## In3TlBr8 (C2/m, monoclinic)
HSE06 results
calculated E_g (direct): 3.35 eV
calculated band gap with SOC: 3.30 eV
calculated SOC-corrected minimum direct gap: 3.31 eV